- MnCo3B4 (space group Pm, no. 6): r2SCAN, for its lowest face surface energy 2.04 J/m², work function 5.12 eV
- TaNbCuAl3 (space group R3m, no. 160), -2% uniaxial deformation along [1-100]: DFT (PBEsol) energy relative to the unstrained cell 5.611 meV/atom, uniaxial stress, positive in tension -6.165 GPa